First-principles data

Calculations on orthorhombic gold(I) chloride in Cmme, No. 67 with r2SCAN+rVV10 yield a unit cell volume of 195.1 Å³, a number of atoms in the cell of 8 and a volume per atom of 24.39 Å³.

With DFT-HSE06, we obtain for tetragonal Pt8NiPd in P4/m, No. 83 (remark: doubtful) a unit cell volume of 149.5 Å³ and a number of atoms in the cell of 10.

With DFT-r2SCAN, we obtain for tetragonal Hf3ZrTi2Ni2 in I4mm, No. 107 a unit cell volume of 283.0 Å³, a number of formula units Z of 2 and a volume per atom of 17.69 Å³.

Calculations on Sn3Ge8Si in P3m1 with GFN1-xTB (tight binding) yield a unit cell volume (12 atoms) of 310.8 Å³ and a volume per atom of 25.90 Å³.

Calculations on HfSiO4 in R-3m with DFT-PBEsol yield a unit cell volume (hexagonal axes) of 165.4 Å³, a number of formula units Z of 3 and a volume per atom of 9.190 Å³.

With r2SCAN+rVV10, we obtain for monoclinic Bi24HfSb7Se48 in Cm, No. 8 a unit cell volume of 4702 Å³ and a number of formula units Z of 2.

Calculations on TaB in Cmcm with DFT-r2SCAN yield a unit cell volume of 89.84 Å³, a number of atoms in the cell of 8 and a volume per atom of 11.23 Å³.

With DFT-PBEsol, we obtain for orthorhombic SrTaNO2 in Ima2, No. 46 a unit cell volume (20 atoms) of 259.0 Å³.

With DFT-r2SCAN, we obtain for Ta4InC3 in P63/mmc a unit cell volume of 213.1 Å³, a number of formula units Z of 2 and a volume per atom of 13.32 Å³.

With r2SCAN+rVV10, we obtain for monoclinic Cd2As3I in C2/c, No. 15 a unit cell volume (Z = 4) of 638.9 Å³ and a volume per atom of 26.62 Å³.

Calculations on Ga2TaNbO8 in P2 with DFT-r2SCAN yield a unit cell volume of 127.9 Å³, a number of atoms in the cell of 12 and a volume per atom of 10.65 Å³.

Calculations on monoclinic YCuMgO3 in P21/c, No. 14 with DFT-r2SCAN yield a unit cell volume of 327.8 Å³ and a number of atoms in the cell of 24.

With SOGGA, we obtain for cubic mercury telluride in F-43m, No. 216 a unit cell volume of 272.8 Å³ and a number of atoms in the cell of 8.

With CAM-B3LYP, we obtain for RbAgC2 in P4/mmm a unit cell volume (Z = 1) of 111.7 Å³ and a volume per atom of 27.92 Å³.

With DFT-r2SCAN, we obtain for cubic WMn4Ru in F-43m, No. 216 a unit cell volume of 302.2 Å³ and a number of atoms in the cell of 24.

With DFT-PBEsol, we obtain for R-niobium pentoxide in C2/m, No. 12 a unit cell volume of 194.6 Å³ and a number of formula units Z of 2.

With MACE-MPA-0 (machine-learned potential), we obtain for cubic NaLi3HfS4 in P-43m, No. 215 a unit cell volume (9 atoms) of 226.9 Å³.

With DFT-PBE, we obtain for Ruddlesden-Popper strontium orthostannate in I4/mmm, No. 139 a unit cell volume (14 atoms) of 219.5 Å³.

Calculations on orthorhombic La12AlSi5 in Immm, No. 71 with DFT-r2SCAN yield a unit cell volume (36 atoms) of 1094 Å³.

Calculations on tetragonal LaLuAl2O6 in P4/mmm, No. 123 with MACE-MPA-0 (machine-learned potential) yield a unit cell volume (10 atoms) of 104.7 Å³.

Calculations on tetragonal Mg4RhAg3 in P4/mmm, No. 123 with PET-MAD-S 1.6 (machine-learned potential) yield a unit cell volume (Z = 1) of 136.1 Å³.

Calculations on cubic Ni2GaAl in Fm-3m, No. 225 with PET-OMat-S (machine-learned potential) yield a unit cell volume of 194.3 Å³ and a number of formula units Z of 4.

Calculations on SrAgO2 in P4/mmm with MACE-MPA-0 (machine-learned potential) yield a unit cell volume of 61.35 Å³, a number of atoms in the cell of 4 and a volume per atom of 15.34 Å³.

Calculations on rhombohedral La2CdCoO6 in R-3, No. 148 with r2SCAN+U yield a unit cell volume (hexagonal axes, 30 atoms) of 381.3 Å³ and a volume per atom of 12.71 Å³.

With DFT-r2SCAN, we obtain for orthorhombic YMo2N5 in Cmce, No. 64 a unit cell volume (Z = 8) of 691.2 Å³ and a volume per atom of 10.80 Å³.

With DFT-HSE06, we obtain for orthorhombic AgTaWMo in Cmm2, No. 35 a unit cell volume (Z = 2) of 132.3 Å³.

With PET-OMat-S (machine-learned potential), we obtain for trigonal MnRuCo2Pb2 in P-3m1, No. 164 a unit cell volume of 95.12 Å³ and a number of atoms in the cell of 6.

With DFT-r2SCAN, we obtain for rhombohedral rubidium hexafluoroarsenate in R-3, No. 148 a unit cell volume (hexagonal axes, 24 atoms) of 355.3 Å³.

With DFT-r2SCAN, we obtain for CuSnBi in F-43m a unit cell volume (12 atoms) of 291.4 Å³.

Calculations on tetragonal manganese(III) fluoride in I41/a, No. 88 with r2SCAN+U yield a unit cell volume (32 atoms) of 561.0 Å³ and a volume per atom of 17.53 Å³.

Calculations on orthorhombic LaPtIn4 in Cmcm, No. 63 with DFT-r2SCAN yield a unit cell volume (24 atoms) of 579.1 Å³.

Calculations on cubic PtZnIn in F-43m, No. 216 with PET-OMAD-S (machine-learned potential) yield a unit cell volume (Z = 4) of 233.0 Å³.